Simulation summary

Li2HfO3 (C2/c), Mg on Li's site, site 4e at 0 0.24 0.25, in the growth that favours it most
functional: r2SCAN with HSE06 band edges
remark: further charges may be stable
energy of defect formation with the Fermi level at the gap centre: -1.51 eV

ordered In0.75Al0.25As (#215), O_As center, in the growth limit that most favours this defect
functional: r2SCAN+rVV10 with HSE06 band edges
remark: further charges may be stable
energy of defect formation with the Fermi level at the gap centre: 3.22 eV

ZnIn2Te3Se (#1), F_Te center, lattice site 1a (0.64 0.14 0.26), growth environment most favourable for its incorporation
functional: r2SCAN+rVV10 with HSE06 band edges
energy of defect formation with the Fermi level at the gap centre: 1.39 eV

HfZr3O8 (I-42m), interstitial Zr, in the growth that favours it most
functional: r2SCAN with HSE06 band edges
remark: further charges may be stable
energy of defect formation with the Fermi level at the gap centre: -0.16 eV

sodium lanthanum gallium sulfide NaLaGa4S8 (#70), N_S center, Wyckoff site 32h, x = 0.0, y = 0.34, z = 0.5, growth conditions giving the lowest defect formation energy
functional: r2SCAN with HSE06 band edges
energy of defect formation with the Fermi level at the gap centre: 1.96 eV

As2Se2S (C2/m), S on As's site, site 4i at 0.11 0 0.42, in the growth that favours it most
functional: r2SCAN+rVV10 with HSE06 band edges
remark: further charges may be stable
energy of defect formation with the Fermi level at the gap centre: 0.62 eV

barium aluminum oxide BaAl4O7 (#31), F_O center, Wyckoff site 4b, x = 0.13, y = 0.73, z = 0.83, growth conditions minimizing the defect formation energy
functional: r2SCAN with HSE06 band edges
energy of defect formation with the Fermi level at the gap centre: -0.61 eV

C16H8F4N2S2 (#14), O_F center, Wyckoff 4e, x = 0.17, y = 0.05, z = 0.11, equilibrated with the competing phases the compound would decompose into
functional: r2SCAN+rVV10 with HSE06 band edges
energy of defect formation with the Fermi level at the gap centre: 0.73 eV

chalcopyrite Ga0.5Al0.5N, Mg_Ga center, in the growth limit that most favours this defect
functional: r2SCAN with HSE06 band edges
remark: further charges may be stable
energy of defect formation with the Fermi level at the gap centre: 0.85 eV

SrAl2O4 (P21), F on O's site, site 2a at 0.1 0.51 0.73, in the growth that favours it most
functional: r2SCAN with HSE06 band edges
energy of defect formation with the Fermi level at the gap centre: 0.04 eV

HgZnS2 (Pmn21), interstitial S, in the growth that favours it most
functional: r2SCAN with HSE06 band edges
energy of defect formation with the Fermi level at the gap centre: 1.66 eV

Li3SbO4 (P2/c), interstitial O, in the growth that favours it most
functional: r2SCAN with HSE06 band edges
remark: further charges may be stable
energy of defect formation with the Fermi level at the gap centre: 3.29 eV

BaSr2MgSi2O8 (P-3m1), Sr vacancy, in the growth that favours it most
functional: r2SCAN with HSE06 band edges
remark: further charges may be stable
energy of defect formation with the Fermi level at the gap centre: -0.76 eV

Ga27As26N (#1), V_N center, in the growth limit that most favours this defect
functional: r2SCAN with HSE06 band edges
energy of defect formation with the Fermi level at the gap centre: 1.25 eV

Ag2HgGeTe2S2 (#5), Ni_Ge center, in the growth limit that most favours this defect
functional: r2SCAN+rVV10 with HSE06 band edges
remark: further charges may be stable
energy of defect formation with the Fermi level at the gap centre: 1.18 eV

calcium zinc oxide Ca5ZnO6 (#12), O_i center, in the growth limit that most favours this defect
functional: r2SCAN with HSE06 band edges
energy of defect formation with the Fermi level at the gap centre: 1.87 eV

strontium yttrium fluoride SrYF5 (#15), O_F center, Wyckoff position 4e (0, 0.88, 0.25), at the chemical potential limit most favorable to the defect
functional: r2SCAN with HSE06 band edges
energy of defect formation with the Fermi level at the gap centre: 1.06 eV

K2Sn(NH2)6 (#148), V_K center, in equilibrium with the host's decomposition products
functional: r2SCAN with HSE06 band edges
remark: further charges may be stable
energy of defect formation with the Fermi level at the gap centre: 2.26 eV

Ba4RhSbO8 (Cmmm), Er on Ba's site, site 4i at 0 0.35 0, in the growth that favours it most
functional: r2SCAN with HSE06 band edges
remark: further charges may be stable
energy of defect formation with the Fermi level at the gap centre: 2.47 eV

Y3BiO7 (P-1), Cl on O's site, site 2i at 0.07 0.65 0.62, in equilibrium with the phases into which the crystal would decompose
functional: r2SCAN with HSE06 band edges
remark: further charges may be stable
energy of defect formation with the Fermi level at the gap centre: 2.46 eV

bismuth titanium oxide Bi12TiO20 (#197), Bi_Ti center, in the growth limit that most favours this defect
functional: r2SCAN with HSE06 band edges
remark: further charges may be stable
energy of defect formation with the Fermi level at the gap centre: 0.74 eV

ordered Hf0.25Ti0.75O2 (#2), V_O center, most favourable growth environment for this defect, position 2i, (x, y, z) = (0.42, 0.63, 0.65)
functional: r2SCAN with HSE06 band edges
remark: further charges may be stable
energy of defect formation with the Fermi level at the gap centre: -1.16 eV

Tb3CuSiSe7 (#173), V_Cu center, in the growth limit that most favours this defect
functional: r2SCAN with HSE06 band edges
remark: further charges may be stable
energy of defect formation with the Fermi level at the gap centre: 0.00 eV

ordered ZnSe0.5S0.5 (#115), S_Se center, in the growth limit that most favours this defect
functional: r2SCAN with HSE06 band edges
energy of defect formation with the Fermi level at the gap centre: -0.05 eV